DFT results

HoTiGe(0 0 1) slab [P4/nmm], 7.6 Å thin film | PBEsol+DMFT | electronic heat capacity coefficient 8.145 mJ/(mol K²)
NbPtS4 [P2/m] | PBEsol+DMFT | electronic heat capacity coefficient 12.426 mJ/(mol K²)
Sc6FeSe2 [P-62m], (10-10) surface, 12.7 Å film | PBEsol+DMFT | electronic heat capacity coefficient 20.637 mJ/(mol K²)
Y2ScNi9 [R-3m], at a pressure of 1.5 GPa | PBEsol+DMFT | electronic heat capacity coefficient 43.97 mJ/(mol K²)
CoNi5 [P4/mmm] | PBEsol+DMFT | electronic heat capacity coefficient 134.10 mJ/(mol K²)
FeMn4 [I4/m], at a pressure of 12 GPa | PBEsol+DMFT | electronic heat capacity coefficient 30.460 mJ/(mol K²)
RuRhAu2 [I-4m2] | PBEsol+DMFT | electronic heat capacity coefficient 23.164 mJ/(mol K²)
Ta4MoSi3 [Cmmm], at 2 GPa | PBEsol+DMFT | electronic heat capacity coefficient 11.224 mJ/(mol K²)
Sc4TiIn5 [P4/mmm] | PBEsol+DMFT | electronic heat capacity coefficient 34.83 mJ/(mol K²)
TiWO3(1 0 0) slab [C2/m], 10.4 Å thin film | PBEsol+DMFT | electronic heat capacity coefficient 6.135 mJ/(mol K²)
W2IrRh, (110) slab, ~8 Å thick, outermost Rh replaced by Co | PBEsol+DMFT | electronic heat capacity coefficient 11.952 mJ/(mol K²)
IrMoO5 [Amm2], at a pressure of 8 GPa | PBEsol+DMFT | electronic heat capacity coefficient 4.256 mJ/(mol K²)